Computed values

| Compound | Space group | System | Theory | Remark | Result | experimental value |
|---|---|---|---|---|---|---|
| RuPtSr₂O₆ | C2/m | - | DFT-r2SCAN | - | entropy of lattice vibrations at 50 K 18 J/(mol K); entropy of lattice vibrations at 100 K 63 J/(mol K); entropy of lattice vibrations at 200 K 153 J/(mol K); entropy of lattice vibrations at 298 K 226 J/(mol K); entropy of lattice vibrations at 600 K 379 J/(mol K); entropy of lattice vibrations at 1000 K 501 J/(mol K) | - |
| AlB2-type TiB₂ | - | strained +1.12% in shear between [1-100] and [11-20] | PBEsol+DMFT | - | γ 1.008 mJ/(mol K²) | unstrained TiB2 (P6/mmm): Sommerfeld coefficient = 1.401 mJ/(mol K²) |
| Fe₀.₆₄Hf₀.₁₉B₀.₁₇ metallic glass | - | - | DFT-r2SCAN | a learned potential made the glass | vibrational entropy (300 K) 3.42 k_B per atom; zero point energy EZP 43.2 meV/atom | - |
| amorphous In38Sn36Zn26 oxide | - | - | r²SCAN+rVV10 | a learned potential made the glass | vibrational entropy (300 K) 2.61 k_B per atom; zero point energy EZP 62.9 meV/atom | - |
| Ag₄Se | I4/m | - | DFT-r2SCAN | - | convex hull distance ΔE_hull 77 meV/atom; cohesive energy per atom 2.80 eV per atom; electronic DOS g(EF) 0.13 per eV per atom; Sommerfeld constant without mass enhancement 1.55 mJ/(mol K²); ρ 9.25 g cm⁻³ | - |
| RhPd6Cu | P4/mmm | - | DFT-r2SCAN | - | convex hull distance ΔE_hull 34 meV/atom; cohesive energy per atom 4.24 eV per atom; electronic DOS g(EF) 0.96 per eV per atom; Sommerfeld constant without mass enhancement 18.08 mJ/(mol K²); ρ 11.54 g cm⁻³ | - |
| Sc₂La₂Ge₂H | I4/mmm | - | DFT-r2SCAN | - | convex hull distance ΔE_hull 5 meV/atom; cohesive energy per atom 4.57 eV per atom; electronic DOS g(EF) 0.48 per eV per atom; Sommerfeld constant without mass enhancement 7.84 mJ/(mol K²); ρ 5.50 g cm⁻³ | - |
| wurtzite BeS | P6₃mc | - | DFT-PBEsol | - | mean linear thermal expansivity at 300 K 5.575 ppm/°C; Grüneisen parameter at 300 K 0.767; heat capacity Cp at 300 K 36.20 J/(mol K); standard entropy at 298.15 K 30.52 J/(mol K) | BeS (F-43m): heat capacity = 34 J/(mol K) (298 K), standard entropy = 8.4 cal/(mol K) (298 K) |
| Al₆Ru₂Nb | Fmmm | - | PBEsol+DMFT | - | γ 28.125 mJ/(mol K²) | - |
| In₃Co₂ | P-3m1 | - | PBEsol+DMFT | - | γ 21.850 mJ/(mol K²) | - |
| KErS₂O₈ | P2₁/c | - | DFT-r2SCAN | - | entropy of lattice vibrations at 50 K 23 J/(mol K); entropy of lattice vibrations at 100 K 72 J/(mol K); entropy of lattice vibrations at 200 K 163 J/(mol K); entropy of lattice vibrations at 298 K 234 J/(mol K); entropy of lattice vibrations at 600 K 395 J/(mol K); entropy of lattice vibrations at 1000 K 533 J/(mol K) | - |
| Cr3GeC | Cmcm | double counting: fixed, bands: r2scan, kelvin: 600 | r²SCAN+DMFT at 600 K with a fixed double counting | - | magnetic-ion share of the DMFT DOS at the gap edge where that share is smaller (0 if gapless or if a wide band sets the gap) 0.00 %; electronic heat capacity coefficient by DMFT 27.0 mJ/(mol K²) | - |
| AuAgYbSi₂ | I-4m2 | - | DFT-r2SCAN | - | convex hull distance ΔE_hull 23 meV/atom; cohesive energy per atom 4.00 eV per atom; electronic DOS g(EF) 0.42 per eV per atom; Sommerfeld constant without mass enhancement 4.95 mJ/(mol K²); ρ 9.63 g cm⁻³; SOC-corrected formation energy -0.482 eV per atom | - |
| AlY₇S₅ | Cmcm | - | DFT-r2SCAN | - | convex hull distance ΔE_hull 1 meV/atom; cohesive energy per atom 5.47 eV per atom; electronic DOS g(EF) 0.54 per eV per atom; Sommerfeld constant without mass enhancement 16.6 mJ/(mol K²); ρ 4.52 g cm⁻³ | - |
| Al₆Cu₄Ca | P-6m2 | - | DFT-r2SCAN | - | convex hull distance ΔE_hull 21 meV/atom; cohesive energy per atom 3.86 eV per atom; electronic DOS g(EF) 0.27 per eV per atom; Sommerfeld constant without mass enhancement 6.9 mJ/(mol K²); ρ 4.44 g cm⁻³ | - |
| AgNi₄Pd | F-43m | - | PBEsol+DMFT | - | γ 114.96 mJ/(mol K²) | - |